First-principles data

crystal & space group & system & theory & remark & result \\
\hline
TlAuLi$_2$ & F-43m, #216 & electron transport & r2SCAN + spin-orbit coupling & The undoped crystal's own electrons and holes change the coefficient by 10 μV/K or more up to 10²¹ per cm³ at 300 K, up to 10²¹ at 600 K and up to 10²¹ at 900 K, and the second set's often at heavier doping and lower temperature too. Those values hang on the overlap, and on giving electrons and holes the same relaxation time. r2SCAN can close a real gap. HSE06 gives these bands no gap & Seebeck coefficient at 900 K and a carrier concentration of 1e+18 cm⁻³ -1 μV/K; Seebeck coefficient at 900 K and a carrier concentration of 1e+19 cm⁻³ -1 μV/K; Seebeck coefficient at 900 K and a carrier concentration of 1e+20 cm⁻³ -1 μV/K; Seebeck coefficient at 900 K and a carrier concentration of 1e+21 cm⁻³ -1 μV/K \\
SrCa4O5 & C2/m & electrons & r2SCAN + spin-orbit coupling & - & Seebeck coefficient at 900 K and a carrier concentration of 1e+18 cm⁻³ -672 μV/K; Seebeck coefficient at 900 K and a carrier concentration of 1e+19 cm⁻³ -474 μV/K; Seebeck coefficient at 900 K and a carrier concentration of 1e+20 cm⁻³ -279 μV/K; Seebeck coefficient at 900 K and a carrier concentration of 1e+21 cm⁻³ -108 μV/K \\
Ge$_2$Sb$_2$Se$_5$ & P-3m1, #164 & electron transport & r2SCAN + spin-orbit coupling & The undoped crystal's own electrons and holes change the coefficient by 10 μV/K or more up to 10¹⁹ per cm³ at 600 K and up to 10¹⁹ at 900 K, and the second set's often at heavier doping and lower temperature too. Those values, of which some even have their sign reversed, hang on the gap, and on giving electrons and holes the same relaxation time. r2SCAN usually makes a gap too narrow. HSE06 gives these bands a gap of 0.38 eV & Seebeck coefficient at 900 K and a carrier concentration of 1e+18 cm⁻³ 29 μV/K; Seebeck coefficient at 900 K and a carrier concentration of 1e+19 cm⁻³ -151 μV/K; Seebeck coefficient at 900 K and a carrier concentration of 1e+20 cm⁻³ -216 μV/K \\
CdCu$_2$GeTe$_3$Se & Cm, #8 & holes & r2SCAN + spin-orbit coupling & The undoped crystal's own electrons and holes change the coefficient by 10 μV/K or more up to 10¹⁹ per cm³ at 300 K, up to 10²⁰ at 600 K and up to 10²⁰ at 900 K, and the second set's often at heavier doping and lower temperature too. Those values, of which some even have their sign reversed, hang on the gap, and on giving electrons and holes the same relaxation time. r2SCAN usually makes a gap too narrow. HSE06 gives these bands a gap of 0.52 eV & Seebeck coefficient at 900 K and a carrier concentration of 1e+18 cm⁻³ -36 μV/K; Seebeck coefficient at 900 K and a carrier concentration of 1e+19 cm⁻³ -8 μV/K; Seebeck coefficient at 900 K and a carrier concentration of 1e+20 cm⁻³ 161 μV/K; Seebeck coefficient at 900 K and a carrier concentration of 1e+21 cm⁻³ 113 μV/K \\
SnMgAg$_2$Te$_4$ & I-4, #82 & electron transport & HSE06 + spin-orbit coupling & - & Seebeck coefficient at 900 K and a carrier concentration of 1e+18 cm⁻³ -529 μV/K; Seebeck coefficient at 900 K and a carrier concentration of 1e+19 cm⁻³ -358 μV/K; Seebeck coefficient at 900 K and a carrier concentration of 1e+20 cm⁻³ -189 μV/K; Seebeck coefficient at 900 K and a carrier concentration of 1e+21 cm⁻³ -71 μV/K \\
RbSrCl3 & Pnma & holes & r2SCAN + spin-orbit coupling & The holes are so heavy that they may hop rather than move in bands, which the calculation assumes & Seebeck coefficient at 900 K and a carrier concentration of 1e+18 cm⁻³ 920 μV/K; Seebeck coefficient at 900 K and a carrier concentration of 1e+19 cm⁻³ 722 μV/K; Seebeck coefficient at 900 K and a carrier concentration of 1e+20 cm⁻³ 524 μV/K; Seebeck coefficient at 900 K and a carrier concentration of 1e+21 cm⁻³ 328 μV/K \\
ordered inverse spinel SnZn$_2$O$_4$ & P4$_1$22, #91 & electron transport & r2SCAN + spin-orbit coupling & - & Seebeck coefficient at 900 K and a carrier concentration of 1e+18 cm⁻³ -457 μV/K; Seebeck coefficient at 900 K and a carrier concentration of 1e+19 cm⁻³ -263 μV/K; Seebeck coefficient at 900 K and a carrier concentration of 1e+20 cm⁻³ -101 μV/K \\